formula	space group	method	conventional cell volume (hexagonal axes) [Å³]	number of atoms in the cell	volume per atom [Å³]
Hg5SeTe4	R3m	r²SCAN+D3(BJ)-ATM	1014	30	33.81